Simulation summary

Formula	Space group	Method	Total magnetic moment per formula unit [μB]
WMoTeSe3	Cm	HSE	0.00